DFT results

compound	space group	system	theory	vibrational free energy F_vib at T = 300 K (SCPH, r²SCAN-corrected ML potential) [meV/atom]	vibrational entropy at 300 K from SCPH with an r2SCAN-corrected machine-learning potential [J/(mol K)]	lowest temperature of dynamical stability from SCPH with an r2SCAN-corrected MLIP [K]	degree of anharmonicity σ at 300 K from SCPH with a machine-learned potential corrected to r2SCAN, neglecting zero-point vibrations	measured
triclinic ZnMo₂O₇	P1	temperature: 300	self-consistent phonons (a learned potential corrected by r2SCAN, on DFT's structure as the potential relaxed it when warm)	43.6	197	0.0	0.23	-
HgAl2Si3As4	C2	temperature: 300	self-consistent phonons (a learned potential corrected by r2SCAN+rVV10, on DFT's structure as the potential relaxed it when warm)	-1.9	288	0.0	0.19	-
HgGe3Si4As2	C2	temperature: 300	self-consistent phonons (a learned potential corrected by r2SCAN+rVV10, on DFT's structure as the potential relaxed it when warm)	-4.0	294	0.0	0.17	-
trigonal NaIrSe₂	P3̄m1	temperature: 300	self-consistent phonons (a learned potential corrected by r2SCAN+rVV10, on DFT's structure as the potential relaxed it when warm)	-18.7	129.6	0.0	0.16	-
ZnO	F-43m	temperature: 300	self-consistent phonons (a learned potential corrected by r2SCAN, on DFT's structure as the potential relaxed it when warm)	26.6	44.2	0.0	0.23	ZnO (P63mc): standard entropy = 10.4 cal/(mol K) (298 K, heat capacity integration)
trigonal MgCdI₄	P3̄m1	temperature: 300	self-consistent phonons (a learned potential corrected by r2SCAN+rVV10, on DFT's structure as the potential relaxed it when warm)	-68.2	284.4	0.0	0.34	-